Simulation summary

W₂Hf₃Se₉Te (P3m1, no. 156) | HSE (remark: doubtful: it includes the strain energy of another functional's geometry) | energy of formation -0.92 eV/atom
Mg₅La₆Ca (Cmmm, no. 65) | r²SCAN | nearest neighbours (La–Mg) 3.40 Å | nearest neighbours (Ca–La) 3.56 Å
Nb₃Hf (P4/mmm, no. 123) | HSE | density of states within about 0.2 eV of the Fermi level 1.362 states/eV per atom | mean Fermi velocity 4.942 10⁵ m/s | shear modulus (Hill average) 28.74 GPa | Young's modulus (Hill average) 81.24 GPa | elastic constant C11 201.8 GPa | elastic constant C12 134.4 GPa
SnBiAgSe₄ (Imma, no. 74) | r²SCAN+rVV10 | band centre from the Fermi level (filled shells, Sn 5s) -7.91 eV | electrons per atom (filled shells, Sn 5p) 2.0 | electrons per atom (filled shells, Se 4p) 4.6 | band centre from the Fermi level (filled shells, Se 4p) -2.51 eV
Bi₃Y₄Sb (P2/c, no. 13) | HSE | calculated band gap 0.00 eV
L21 InCu₂Er | r²SCAN (remark: 4f moments left out) | net moment 0.00 μB/atom
Ir₄TiCa₂Ge₃ (P4̄m2, no. 115) | r²SCAN | electrons per atom (filled shells, Ti 3d) 2.8 | band centre from the Fermi level (filled shells, Ti 3d) -2.55 eV | electrons per atom (filled shells, Ir 5d) 8.2 | band centre from the Fermi level (filled shells, Ir 5d) -3.09 eV | electrons per atom (filled shells, Ge 4s) 1.5 | band centre from the Fermi level (filled shells, Ge 4s) -9.68 eV
Al₅Ag (C2/m, no. 12) | EAM (force field) | bulk modulus 91 GPa
Ge₂SbSe₃ (P2₁/m, no. 11) | r²SCAN+rVV10 | states at the Fermi level per eV per atom of its element (Ge 4s) 0.089 | states at the Fermi level per eV per atom of its element (Ge 4p) 0.090 | states at the Fermi level per eV per atom of its element (Sb 5s) 0.014 | states at the Fermi level per eV per atom of its element (Sb 5p) 0.31 | states at the Fermi level per eV per atom of its element (Se 4p) 0.19
Sn₂NbCa₃O₉ (P3̄m1, no. 164) | r²SCAN | energy of formation -2.48 eV/atom
MnMo₂WB₄ (Amm2, no. 38) | r²SCAN + spin-orbit coupling | orbital moments (spins along b, Mo) 0.009 μB | orbital moments (spins along b, Mn) 0.044 μB | orbital moments (spins along a, W) -0.009 μB | orbital moments (spins along a, Mo) 0.003 μB
Bi₂Ge₂S₅ (P3̄m1, no. 164) | r²SCAN and r²SCAN+rVV10 (remark: has imaginary modes) | electronic permittivity 16.6 | refractive index 4.07 | birefringence 1.011 | reflectance below the gap 0.367 | electronic polarisability 41.8 Å³ per formula unit | highest polar longitudinal frequency 276 cm-1
Al₅Co₂Mn (I4/mmm, no. 139) | PET-OMat-S (machine-learned potential) | shear modulus (Hill average) 78.54 GPa | Young's modulus (Hill average) 196.1 GPa | elastic constant C11 223.8 GPa | elastic constant C12 78.62 GPa | elastic constant C13 91.09 GPa | elastic constant C33 198.6 GPa
CoRuGaSi (F-43m) | r²SCAN | mean Bader charge (Co) -0.16 e | mean Bader charge (Ru) -0.95 e | mean Bader charge (Ga) 0.60 e | mean Bader charge (Si) 0.51 e
VCa₂O₄ (I4̄2d, no. 122) | r²SCAN+U shifted to the HSE06 gap | refractive index at 589 nm (across c) 1.88 | refractive index at 589 nm (along c) 1.79
barium orthovanadate (0001) (R3̄m) covered by trinickel diselenide (101̄1) (R32) | r²SCAN+rVV10 with HSE06 band edges (remark: this method failed a lab check: a barrier's change between two metals on one substrate) | electron barrier 3.84 eV | hole barrier 1.50 eV